Computed values

Compound	Symmetry	Theory	Result
monoclinic PtPd3Co4	Cm	PBEsol	unit cell volume 204.2 Å³; number of atoms in the cell 16
orthorhombic VCaB3O7	Cmme	PBE+U	unit-cell volume 441.1 Å³; number of formula units Z 4
orthorhombic CrTa11	Cmmm	MACE-MPA-0 (machine-learned potential)	unit cell volume (Z = 2) 423.2 Å³; volume per atom 17.63 Å³
orthorhombic Cd2MgTe3	Cmc2_1	r2SCAN	conventional cell volume (24 atoms) 834.5 Å³; volume per atom 34.77 Å³
rhombohedral MoK2Cl3Br3	R3m	PBE	cell volume (hexagonal axes, Z = 3) 832.6 Å³
trigonal Mo2Ta3Nb4	P-3m1	HISS	cell volume V 155.8 Å³; number of formula units Z 1
tetragonal PaLuBa2O6	I4/m	r2SCAN	volume of the unit cell 327.0 Å³; number of atoms in the cell 20
monoclinic CoAgRbCl4	P2_1/m	r2SCAN+U+rVV10	cell volume 361.1 Å³; number of atoms in the cell 14; volume per atom 25.79 Å³
Sr2RhIrIn4	Amm2	r2SCAN	conventional cell volume (Z = 2) 386.9 Å³
cubic strontium metasilicate	Pm-3m	LDA	unit-cell volume 48.00 Å³; number of formula units Z 1
hexagonal CsNb16V9Cr12Si6Bi2	P-6m2	r2SCAN	cell volume V 747.5 Å³; number of formula units Z 1
trigonal SnZrS3Se	P3m1	r2SCAN+rVV10	volume of the unit cell 142.5 Å³; number of atoms in the cell 6
rhombohedral potassium germanium triiodide	R3m	PET-OMat-S (machine-learned potential)	unit cell volume (hexagonal axes, Z = 3) 693.3 Å³; volume per atom 46.22 Å³
monoclinic AuMnF5	C2/c	r2SCAN+U	conventional cell volume 424.2 Å³; number of formula units Z 4
orthorhombic TiZrBa2O6	Amm2	RPBE	cell volume 290.4 Å³; number of formula units Z 2; volume per atom 14.52 Å³
orthorhombic ordered InP0.2As0.8	Imm2	PET-MAD-S 1.6 (machine-learned potential)	unit-cell volume (20 atoms) 557.1 Å³